{"formula": "GeBrI", "case": "sheet, two layers, parallel, I over Ge", "xc": "LDA", "binding energy of the two layers [J/m²]": 0.141}
{"formula": "Ni2 Th1", "sg": "No. 191", "xc": "r2SCAN+rVV10", "formation energy [eV/atom]": -0.4}
{"formula": "Cs2MnVBr6", "sg": "Fm-3m", "xc": "HSE06", "volume [Å³/atom]": 31}
{"formula": "C4 Nb2 Ta1 W1", "sg": "No. 123", "xc": "MACE-MPA-0 (machine-learned potential)", "elastic constant C44 [GPa]": 142.4, "Poisson's ratio (Hill average)": 0.294, "longitudinal speed of sound in a polycrystal [km/s]": 7.354, "transverse speed of sound in a polycrystal [km/s]": 3.975, "elastic Debye temperature [K]": 591.8}
{"formula": "Cu3 Mg2 Mn1", "sg": "No. 166", "xc": "r2SCAN", "largest atomic moment [μB]": 3.90, "magnetisation [T]": 0.00, "size of the spin polarisation at Fermi level [%]": 0.0, "lead of parallel spins over the best other order [meV per magnetic atom]": -68}
{"formula": "LaV2B6", "sg": "Immm", "xc": "PBE", "density [g/cm³]": 5.61, "energy above competing phases [meV/atom]": 42, "cohesive energy [eV/atom]": 6.49, "states at Fermi level [per eV per atom]": 0.46}
{"formula": "Sb4 Sn5 Te3", "sg": "No. 156", "case": "no spin", "xc": "r2SCAN+rVV10", "formation energy [eV/atom]": -0.1}
{"formula": "Ca3 Sb1", "sg": "No. 176", "xc": "r2SCAN", "formation energy [eV/atom]": -0.6}